{"formula": "SrMgIn", "sg": "P-62m", "xc": "r²SCAN", "energy above hull [meV/atom]": 36, "cohesive energy [eV/atom]": 2.36, "states at Fermi level [per eV per atom]": 0.63, "unenhanced Sommerfeld coefficient [mJ/(mol K²)]": 4.47, "density [g/cm³]": 4.09}
{"formula": "Mg2Rh5GaB2", "sg": "P4/mbm", "xc": "r²SCAN", "energy above hull [meV/atom]": 0.0, "cohesive energy [eV/atom]": 5.29, "states at Fermi level [per eV per atom]": 0.25, "unenhanced Sommerfeld coefficient [mJ/(mol K²)]": 5.8, "density [g/cm³]": 8.58}
{"formula": "Pd5Ni (110)", "sg": "P4/mmm, #123", "case": "3.8 Å thick", "xc": "PBEsol+DMFT", "electronic heat capacity coefficient γ [mJ/(mol K²)]": 39.246}
{"formula": "ordered Ba0.5Sr0.5MgIn", "sg": "P-3m1, #164", "xc": "r²SCAN", "energy above hull [meV/atom]": 35, "cohesive energy [eV/atom]": 2.41, "states at Fermi level [per eV per atom]": 0.45, "unenhanced Sommerfeld coefficient [mJ/(mol K²)]": 3.15, "density [g/cm³]": 4.23}